First-principles data

At the BEEF-vdW, on RPBE's structures level, the (100) facet of Ca1 Co2 Si3 (Cmcm, no. 63) shows an energy of adsorption Ead of nitrogen at the BEEF-vdW level of -1.61 eV.